Compound  Symmetry  Theory  Remark  Total magnetic moment [μB/formula unit]
Rb2Pd3Se4  Fddd  r2SCAN  -  0.00
Al2HfN3  P3m1  r2SCAN  the magnetic order is undecided  0.03